Computed values

r2SCAN+rVV10 run on tetragonal MgInGaSe₄ (space group I-4), evaluated at temperature T = 600 K finished: frequency below which heat is carried in 100 nm grains (50%) = 38 cm-1, frequency below which heat is carried in 100 nm grains (90%) = 82 cm-1
r2SCAN+rVV10 run on film of As₂Se₃ (010) on SiC (110) [F-43m] finished: work of separation = 0.95 J/m², shortest distance across = 2.02 Å, interface dipole = -0.21 eV
r2SCAN meta-GGA run on monoclinic K₂LiPO₄ (space group C2/m) finished: elastic constant (C11) = 66.0 GPa, elastic constant (C12) = 47.1 GPa, elastic constant (C13) = 30.3 GPa, elastic constant (C22) = 84.5 GPa, elastic constant (C23) = 24.9 GPa, elastic constant (C33) = 95.3 GPa
r2SCAN with HSE06 band edges run on LaPd₃/c-BN (110) (remark: this method failed its lab check) finished: electron barrier = 2.15 eV, hole barrier = 3.64 eV
r2SCAN+D3(BJ)-ATM run on tetragonal Au₂In (space group I4/mcm) finished: volume = 20.6 Å³/atom
r2SCAN+rVV10 run on monolayer WSSe (Se side down) on NiSi2(111) finished: unrelaxed work of separation = 0.366 J/m², spacing = 3.251 Å, work function of the contact = 4.548 eV, change of vacuum level on adding the sheet = 0.528 eV
r2SCAN meta-GGA run on Th2N2Se (space group P-3m1) finished: mean Bader charge (Th) = 2.40 e, mean Bader charge (N) = -1.76 e, mean Bader charge (Se) = -1.29 e
r2SCAN with HSE06 band edges run on cubic K₂AgSb₃O₉ (space group Pn-3), Sr substituting for Ag (Sr_Ag), Δμ at the growth limit of lowest defect ΔH_f finished: formation energy with Fermi level at valence band top (charge +1) = -0.71 eV, formation energy with Fermi level at valence band top (charge 0) = 2.15 eV
GW (G0W0@r2SCAN) run on Li3NbO4 (space group P2/c) finished: calculated least direct gap = 6.33 eV, quasiparticle weight at valence top = 0.77, quasiparticle weight at conduction bottom = 0.80, calculated band gap with spin-orbit coupling = 6.25 eV, calculated least direct gap with spin-orbit coupling = 6.33 eV
r2SCAN+rVV10 run on interface between Pd (001) and corundum-structured Al₂O₃ (0001) (remark: this method failed a lab check: a work of adhesion's change between two substrates) finished: work of separation = 1.40 J/m², work of adhesion (at most twice the metal's surface energy) = 1.40 J/m², contact angle = 110 degrees [expt.: Pd on Al2O3: work of adhesion = 0.735 J/m² (liquid metal, at metal's melting point)]
r2SCAN meta-GGA run on tetragonal La₂ZrN₂S₂ (space group I4/mmm) finished: elastic constant (C11) = 257 GPa, elastic constant (C12) = 97.9 GPa, elastic constant (C13) = 48.6 GPa, elastic constant (C33) = 184 GPa, elastic constant (C44) = 46.5 GPa, elastic constant (C66) = 100 GPa
DFT (PBEsol) run on tetragonal NbRu₂Al (space group P4/mmm) finished: density of states within about 0.2 eV of the Fermi level = 0.316 states/eV per atom, mean Fermi velocity = 4.479 10⁵ m/s
HSE06 + spin-orbit coupling run on Si₁₋ₓGeₓ (x = 0.75)/Si heterojunction, pseudomorphic on Si₀.₂₅Ge₀.₇₅(110) finished: electron barrier from the first layer into the second = -0.466 eV, hole barrier from the first layer into the second = 0.432 eV, calculated first layer's gap = 0.943 eV, calculated second layer's gap = 0.909 eV
r2SCAN meta-GGA run on hexagonal YAuSn (space group P6₃mc) finished: mean interband ε2 from 800 to 2500 nm = 12
r2SCAN shifted to the HSE06 gap run on trigonal Ba₃Sc₂MoO₉ (space group P-3m1) finished: refractive index at long wavelengths = 2.18, electronic permittivity = 4.75, refractive index at 589 nm = 2.26, birefringence at long wavelengths = 0.006, birefringence at 589 nm = 0.004, Abbe number = 18
r2SCAN+U run on orthorhombic Fe₂Cr₃O₁₂ (space group Pbcn) finished: energy above hull = 0.0 meV/atom, density = 3.06 g/cm³
r2SCAN meta-GGA run on orthorhombic Hf₄GaSn (space group Pbcm), periodic 2/2 multilayer finished: formation energy = -0.39 eV/atom
r2SCAN+rVV10 run on TlTaH2Cl8 (space group P-1) finished: energy above hull = 28 meV/atom, cohesive energy = 3.40 eV/atom, density = 3.70 g/cm³, formation energy with spin-orbit coupling = -1.230 eV/atom
r2SCAN meta-GGA run on trigonal Sn₃SeTe₂ (space group P-3m1), uniaxial strain ∥ [0001]: +1% finished: volume = 30.7 Å³/atom
r2SCAN meta-GGA run on rhombohedral lanthanum oxide (space group R-3c) finished: calculated band gap = 4.22 eV [expt.: La2O3 (hexagonal, P-3m1): band gap = 5.8 eV]
r2SCAN meta-GGA run on triclinic CuGeP₁₄ (space group P-1) finished: density = 2.62 g/cm³, cohesive energy = 3.48 eV/atom
r2SCAN shifted to the HSE06 gap run on tetragonal CaCm₂S₄ (space group I-42d) finished: refractive index at 589 nm (across c) = 2.79, refractive index at 589 nm (along c) = 2.81
r2SCAN+rVV10 run on film of FePt (100) on Gd₃GaO₆ (110) finished: shortest distance across = 2.09 Å, interface dipole = 1.61 eV
r2SCAN meta-GGA run on orthorhombic Cu₃SbSe₃ (space group Pnma) finished: vibrational free energy (50 K) = 22 meV/atom, vibrational free energy (100 K) = 15 meV/atom, vibrational free energy (200 K) = -12 meV/atom, vibrational free energy (298 K) = -50 meV/atom, vibrational free energy (600 K) = -212 meV/atom, vibrational free energy (1000 K) = -486 meV/atom